{"compound": "ZnSe", "space_group": "P63/mmc", "method": "PET-MAD-S 1.6 (machine-learned potential)", "energy relative to the rocksalt structure [meV/atom]": 11.93}